Computed values

Compound, Symmetry, System, Functional, Remark, Result, expt.
YbPtGe, Pnma, -, r2SCAN meta-GGA, -, cell volume per atom 19.1 Å³/atom, -
hexagonal TaB2, -, -, DFT (PBEsol), -, Debye temperature Θ_D from the average sound velocity 656.0 K, Debye temperature 545 K
KCrPO4, "Fdd2, #43", -, r2SCAN+U+rVV10, -, total magnetic moment per atom 0.00 Bohr magnetons per atom, -
ZrCl3, "Cmcm, #63", -, r2SCAN+D4, -, mass per unit volume 3.32 g/cm^3, ZrCl3 (phase not stated): density 3 g/cm³ (291 K)
GeC3, "P-4m2, #115", -, PET-MAD-S 1.6 (machine-learned potential), -, enthalpy of formation 0.84 eV per atom, -
Tl2HgTiSe4, "Fddd, #70", -, HSE06 hybrid DFT, -, calculated minimum vertical gap between the valence and conduction bands 2.22 eV, -
Ge3Si, "P-4m2, #115", +3% axial strain in the [001] direction, DFT (PBE), -, cell volume per atom 23.3 Å³/atom, -
LuCd2TaO6, "R3, #146", -, r2SCANh, -, calculated minimum vertical gap between the valence and conduction bands 4.00 eV; mass per unit volume 8.61 g/cm^3; energy above the convex hull of competing phases 46 meV/atom, -
Bi2CrO6, I-42m, -, r2SCAN+rVV10, -, mass per unit volume 7.12 g/cm^3; cohesive energy 4.43 eV per atom, -
RbCaI3, "R3c, #161", -, r2SCAN+rVV10, -, cell volume per atom 43.8 Å³/atom, -
CdSiP2, "Pna21, #33", -, an optimally tuned hybrid with spin-orbit coupling, -, calculated band gap 2.40 eV, "CdSiP2 (chalcopyrite, I-42d): band gap 2.1 eV (300 K)"
PbB2O2F4, P1, -, r2SCAN meta-GGA, -, "maximum electromechanical coupling coefficient k_t² 10.1 %; piezoelectric charge coefficient d_33 along the direction of its maximum 25.0 pC/N; maximum longitudinal piezoelectric constant e_33 0.65 C/m2; maximum e31,f 0.66 C/m2; maximum piezoelectric voltage constant g_33 237.3 mV m/N; maximum energy harvesting figure of merit e31,f²/ε 3.6 GPa", -
Co8Ge, "R-3, #148", -, r2SCAN meta-GGA, -, calculated band gap 0.00 eV, -
In4SiGe3O14, "R-3m, #166", -3% axial strain in the [1-100] direction, DFT (PBE), doubtful, reciprocal of the direction-averaged inverse hole effective mass 2.471 m0, -
Ba2TiNbO5S, "P4mm, #99", -, r2SCAN meta-GGA, -, enthalpy of formation -2.96 eV per atom, -
NaPa3O8, Cmmm, -, r2SCAN+rVV10, -, frequency of the lowest Γ-point optical mode 88 cm⁻¹; highest Γ-point phonon frequency including LO–TO splitting 674 cm⁻¹, -